First-principles data

LaCoAl4 in Pmma | PBE | volume of the unit cell (Z = 2): 218.9 Å³
CaMgAsI in Pmm2 | PET-OMat-S (machine-learned potential) | volume of the unit cell: 149.5 Å³ | number of formula units Z: 1
Ag2MnSO6 in R3, no. 146 | PBEsol | volume of the unit cell (hexagonal axes, 30 atoms): 330.5 Å³ | volume per atom: 11.02 Å³
K2TeI4 in I4/mmm | PBEsol | volume of the unit cell: 601.6 Å³ | number of formula units Z: 2
PdAuAg2Bi6 in P2, no. 3 | r2SCAN | volume of the unit cell (10 atoms): 266.1 Å³
tantalum diphosphide (TaP2) in P6/mmm, no. 191 | PBEsol | volume of the unit cell: 42.97 Å³ | number of atoms in the cell: 3 | volume per atom: 14.32 Å³
LiInSi2N4 in I-42m, no. 121 | r2SCAN | volume of the unit cell: 170.6 Å³ | number of atoms in the cell: 16
PdNi5 in P-3m1 | r2SCAN+rVV10 | volume of the unit cell: 67.81 Å³ | number of formula units Z: 1 | volume per atom: 11.30 Å³